Crystal & Space group & Case & Method & Remark & Result & measured \\
\hline
D022-TiGa3 & No. 139 & - & r2SCAN & - & plasma energy (a) 5.0 eV; plasma energy (c) 4.5 eV & - \\
Ti2Cr2C3 & R-3m & (10-11) surface, 12.7 Å film & PBEsol & - & surface energy 3.21 J/m² & - \\
Pd5Sn3 & Cmmm & - & r2SCAN & - & states at Fermi level with spin-orbit coupling 0.36 per eV per atom & - \\
Sr2CaGaO & No. 123 & - & r2SCAN+rVV10 & - & shear modulus 33.8 GPa; Young's modulus 82.0 GPa; Poisson ratio 0.21; density 4.02 g/cm³; hydrostatic bulk modulus 47.1 GPa; universal anisotropy index 0.15 & - \\
MoFe4Ir7 & No. 160 & - & r2SCAN & - & largest atomic moment 3.12 μB; magnetisation 0.00 T; size of the spin polarisation at Fermi level 0.00 %; lead of parallel spins over the best other order -32 meV per magnetic atom & - \\
Al(100) on top of WSi2(001), coincidence cell 2 & - & - & r2SCAN+rVV10 & - & work of separation 2.60 J/m²; shortest distance across 2.44 Å; contact potential -0.278 eV & - \\
MgNi4P3 & No. 123 & - & r2SCAN & metallic, and in good metals electrons carry most of the heat & bulk over shear modulus 2.85; longitudinal sound speed 6.42 km/s; transverse sound speed 3.14 km/s; mean sound speed 3.53 km/s; Debye temperature 452 K; minimum lattice thermal conductivity 1.3 W/(m K) & - \\
GaBr & C2/m & - & PET-OMAD-S+D3(BJ) (machine-learned potential) & - & lowest optical phonon at the zone centre (negative if imaginary) 40.26 cm⁻¹ & - \\
LaAgSe2 & No. 113 & - & HSE06 & - & calculated band gap 1.91 eV & - \\
ordered In0.25Al0.75Se & No. 186 & at 1.5 GPa & r2SCAN+D3(BJ) & - & lowest optical phonon at the zone centre (negative if imaginary) 15.90 cm⁻¹ & - \\
SnV4O12 & No. 5 & - & r2SCAN & - & distance to the next valence band 0.03 eV & - \\
La2Ni2Zn3Al & No. 8 & - & r2SCAN & - & resistivity times mean free path along worst axis 33.7 ×10⁻¹⁶ Ω m² & - \\
Mn2Co3Ga & No. 65 & - & r2SCAN & - & plasma frequency 2.35 eV; rms Fermi velocity 2.52 ×10⁵ m/s; resistivity times mean free path 25.0 ×10⁻¹⁶ Ω m²; lowest plasma frequency 0.50 eV; highest plasma frequency 2.92 eV; resistivity times mean free path along best axis 17.0 ×10⁻¹⁶ Ω m² & - \\
BaHfN2 & No. 129 & V(Hf)^0, at the Hf-rich extreme & r2SCAN & - & formation energy 8.88 eV & - \\
Ca8Mn3N8 & C2/m & - & r2SCAN & - & log moment slope with log volume 0.30; hydrostatic bulk modulus 77.7 GPa & - \\
Cs8Ga11Cl & No. 167 & - & r2SCAN & - & electrons per atom (filled shells, Cs 5p) 5.9; band centre from the valence band top (filled shells, Cs 5p) -9.86 eV; electrons per atom (filled shells, Ga 4s) 1.3; band centre from the valence band top (filled shells, Ga 4s) -4.69 eV; electrons per atom (filled shells, Ga 4p) 2.2; electrons per atom (filled shells, Cl 3p) 5.8 & - \\
Na3Gd(BO3)2 & P21/c & - & r2SCAN & - & effective density of valence states at 300 K 1.5e+20 per cm³; distance to the next valence band of its spin 0.00 eV; distance to the valence top of the other spin 0.16 eV & - \\
BiGaO3 & Pcca & - & r2SCAN & - & volume 13.9 Å³ per atom & - \\
LiLa2FeO6 & No. 148 & - & optB88-vdW & not the ground state & largest spin moment on one atom 2.264 μB & - \\
ZnGa2As2 & No. 156 & - & r2SCAN+rVV10 & - & density 5.54 g/cm³; energy above competing phases 28 meV/atom; cohesive energy 3.10 eV/atom & - \\
gallium iron oxide & No. 1 & - & HSE06 & - & calculated band gap 3.57 eV & FeGaO3 (Pna21): band gap = 2.7 eV (approximate value, photocatalyst sample) \\
Ti4V3Mn5 & Amm2 & (100) surface & r2SCAN & - & surface energy 2.57 J/m² & - \\
MnPdAs & No. 189 & - & r2SCAN with spin–orbit coupling & - & orbital moments (spins along c, Pd) 0.010 μB & - \\
LiH2AsOF6 & Imma & Mn substituting for Li, 1 in 4 & r2SCAN+rVV10 & doubtful: it includes the strain energy of another functional's geometry & substitution energy 2.48 eV & - \\
CsTl2Fe3O6 & P21 & - & r2SCAN+rVV10 & - & shear modulus 17 GPa; Young's modulus 45 GPa & - \\
CoNi2PdN & No. 123 & - & r2SCAN & - & site moments (Co) 1.83 μB; site moments (Ni) 0.56 μB; site moments (Pd) 0.24 μB; site moments (N) 0.10 μB & - \\
ScTiSnN & P-3m1 & - & r2SCAN-L & - & density of states within about 0.2 eV of the Fermi level 0.509 states/eV per atom & - \\
ThRhSi3 & I4mm & - & r2SCAN & - & field gradient Vzz (Th) 5.94 ×10²¹ V/m²; field gradient's asymmetry (Th) 0.00; quadrupole coupling size (Th) 447 MHz; highest NQR line (Th) 134 MHz; field gradient Vzz (Rh) -1.32 ×10²¹ V/m²; field gradient's asymmetry (Rh) 0.00 & - \\
L21 Co2TiSi & - & interchange of one Si atom and one Ti atom, charge: 0 & r2SCAN & - & energy to exchange two nearby atoms 2.72 eV & - \\
La2Cu2AsO2S & No. 99 & - & r2SCAN & - & field gradient Vzz (Cu) -1.77 ×10²¹ V/m²; field gradient's asymmetry (Cu) 0.67; quadrupole coupling size (Cu) 9.40 MHz; highest NQR line (Cu) 5.04 MHz; field gradient Vzz (As) -13.1 ×10²¹ V/m²; field gradient's asymmetry (As) 0.00 & - \\
C16H11ClOSe & No. 2 & - & r2SCAN+rVV10 & - & energy above hull 254 meV/atom; cohesive energy 5.19 eV/atom; density 1.73 g/cm³ & - \\
AgSn4Se8 & R-3m & - & r2SCAN+rVV10 & - & states at the Fermi level per eV per atom of its element (Ag 4d) 0.037; states at the Fermi level per eV per atom of its element (Sn 5s) 0.16; states at the Fermi level per eV per atom of its element (Sn 5p) 0.020; states at the Fermi level per eV per atom of its element (Se 4p) 0.14 & - \\